Calculations on Tl2SnF2Cl4 [C2/m] (+1% biaxial strain in the (001) plane) with r2SCAN+rVV10 yield a distance from thallium to the furthest atom in its first coordination sphere of 2.906 Å and a (001) out-of-plane strain of -1.116 %.